Simulation summary

Sr₂ErMoO₆ (No. 14) / r2SCAN+U / elastic tensor component C11: 235 GPa / elastic tensor component C12: 126 GPa / elastic tensor component C13: 102 GPa / elastic tensor component C22: 227 GPa / elastic tensor component C23: 89.5 GPa / elastic tensor component C33: 250 GPa
Ra2LuIrO6 (Fm-3m) / r²SCAN / reflectance dip wavelength: 420 nm / reflectivity at the dip: 8 %
Sr₂Pd₃AuGe₄ (No. 115) / r²SCAN / density of states at the Fermi level: 0.43 per eV per atom
Zr₅Sb₃ (No. 193) / r²SCAN (remark: elastically unstable) / density: 7.55 g/cm3
δ2-MoN, (10-10) face / r²SCAN / surface energy γ: 2.01 J/m2
Sc₃Pd₂Cu (No. 123) / MACE-MPA-0 (machine-learned potential) / formation energy: -0.70 eV per atom
K₂PdCl₄(111)/SnO₂(100) interface / r2SCAN+rVV10 with HSE06 band edges / valence band offset ΔE_v (positive if lower in the substrate): 1.24 eV / conduction band offset ΔE_c (positive if lower in the substrate): 1.43 eV
Mn₃Co₄Sn (No. 139) / PET-OMat-S (machine-learned potential) / C44: 115.5 GPa / Poisson's ratio from the Hill-averaged bulk and shear moduli: 0.300 / longitudinal wave velocity of the polycrystalline aggregate: 5.970 km/s / speed of sound (shear waves, polycrystal): 3.190 km/s / Debye temperature derived from elastic moduli: 458.5 K
RbLu(SeO₄)₂ (No. 12) / HSE / computed band gap E_g: 6.04 eV
KVO₂(SeO₄)·3H₂O (No. 4) / r²SCAN / elastic tensor component C46: -1.0 GPa
Sm₂Nb₂O₇ (No. 227) / r²SCAN / density: 6.95 g/cm3 / energy relative to competing phases: 75 meV per atom / D(E_F): 0.03 per eV per atom
Nb₈Re (No. 139), at a pressure of 16 GPa / r²SCAN / cell length a: 9.618 Å / unit cell dimension c: 3.175 Å / density: 10.51 g/cm3 / mean nearest-neighbour distance: 2.743 Å / smallest first-neighbour distance of niobium: 2.728 Å / maximum distance from Nb to its first-shell neighbors: 3.241 Å